* a-Ti0.61W0.18Co0.15Mo0.06: r2SCAN (remark: a learned potential made the glass; some cells are partly ordered) specific mass 8.11 g/cm3